First-principles data

At the SG4 level, Ge2Sn3 (R3m) shows a unit cell volume (hexagonal axes) of 889.9 Å³, a number of formula units Z of 6 and a volume per atom of 29.66 Å³.
At the LAK level, thallium bismuth telluride (R-3m, no. 166) shows a volume of the conventional unit cell (hexagonal axes) of 467.4 Å³, a number of atoms in the cell of 12 and a volume per atom of 38.95 Å³.
At the r²SCAN+rVV10 level, ZnIn10Al8SiP20 (P1, no. 1) shows a cell volume of 902.0 Å³ and a number of atoms in the cell of 40.
At the PBEsol level, SnGeSTe (Pm, no. 6) shows a unit-cell volume (4 atoms) of 108.2 Å³.
At the MACE-MPA-0 (machine-learned potential) level, Sc2NiAl (P4/mmm, no. 123) shows a unit cell volume (Z = 1) of 70.71 Å³ and a volume per atom of 17.68 Å³.
At the BEEF-vdW level, Zr4Ru (R-3m) shows a unit-cell volume (hexagonal axes, Z = 3) of 310.4 Å³.
According to HSE06, In4PAsSb2 (Amm2) has a cell volume of 494.4 Å³ and a number of atoms in the cell of 16.
At the HSE06 level, ZrSn2O6 (P-31m, no. 162) shows a unit-cell volume (Z = 1) of 109.3 Å³ and a volume per atom of 12.14 Å³.
According to r²SCAN, CrAgAl2 (P-3m1, no. 164) has a volume of the unit cell (20 atoms) of 334.8 Å³.
At the r²SCAN+D3(BJ)-ATM level, HfWO4 (I41md, no. 109) shows a unit cell volume of 283.4 Å³ and a number of formula units Z of 4.
According to HSE06, potassium lanthanum tungstate (P4/nnc, no. 126) has a unit-cell volume (24 atoms) of 385.2 Å³.
According to PBEsol, MoB2 (P63/mmc) has a cell volume V (12 atoms) of 108.0 Å³ and a volume per atom of 8.998 Å³.
At the BLYP level, TaCoPtAl (F-43m, no. 216) shows a cell volume (16 atoms) of 247.0 Å³.
At the SCAN level, Sn3SiO8 (R-3, no. 148) shows a cell volume (hexagonal axes) of 359.1 Å³ and a number of formula units Z of 3.
According to PBE, cubic barium fluoride has a cell volume V of 243.7 Å³, a number of atoms in the cell of 12 and a volume per atom of 20.31 Å³.
According to PBEsol, Cu2InAlSe4 (C2, no. 5) has a cell volume of 363.2 Å³ and a number of atoms in the cell of 16.
At the r²SCAN level, IrSbP (P21/c, no. 14) shows a cell volume of 223.9 Å³, a number of formula units Z of 4 and a volume per atom of 18.66 Å³.
At the MACE-MPA-0 (machine-learned potential) level, BaZrN2 (P4/nmm, no. 129) shows a cell volume V of 150.4 Å³ and a number of formula units Z of 2.
According to optB88-vdW, NaHCl2 (Pnnm, no. 58) has a unit cell volume of 166.3 Å³ and a number of atoms in the cell of 8.
According to LDA, In2S2BrI (Pmm2) has a unit cell volume of 160.5 Å³ and a number of formula units Z of 1.
According to PET-OMAD-S (machine-learned potential), cubic perovskite strontium hafnate has a unit-cell volume of 68.75 Å³ and a number of formula units Z of 1.
According to r²SCAN, YRhP (P-62m, no. 189) has a unit cell volume of 153.9 Å³, a number of formula units Z of 3 and a volume per atom of 17.10 Å³.
According to rev-vdW-DF2, tetragonal lead(II) oxide has a volume of the conventional unit cell of 81.93 Å³ and a number of formula units Z of 2.
At the r²SCAN+U level, Rb2Cu9CdV6O26 (Pm, no. 6) shows a cell volume V of 546.9 Å³ and a number of atoms in the cell of 44.
According to r²SCAN+D3(BJ)-ATM, Rb2Li2ThO4 (C2/m, no. 12) has a unit cell volume (Z = 2) of 286.0 Å³.
At the r²SCAN+rVV10 level, K2(NO3)(N3) (P-421m, no. 113) shows a volume of the conventional unit cell of 268.0 Å³, a number of formula units Z of 2 and a volume per atom of 14.89 Å³.
According to r²SCAN+D3(BJ), ZnCu3O4 (Pm-3m, no. 221) has a conventional cell volume of 73.56 Å³, a number of atoms in the cell of 8 and a volume per atom of 9.195 Å³.
At the r²SCAN+rVV10 level, CsZr8W44Bi8 (P4/mmm) shows a unit cell volume (Z = 1) of 1241 Å³.
According to PBE, Ga4P2AsSb (Pmm2, no. 25) has a volume of the conventional unit cell of 189.5 Å³, a number of atoms in the cell of 8 and a volume per atom of 23.69 Å³.
According to r²SCAN, zinc-blende SnGe has a volume of the conventional unit cell of 230.2 Å³ and a number of formula units Z of 4.
According to PBE+U, EuCu12Zn (Fm-3c, no. 226) has a unit cell volume of 1604 Å³ and a number of atoms in the cell of 112.
According to r²SCAN, Ca2Ag (Pnma) has a unit cell volume (12 atoms) of 399.3 Å³.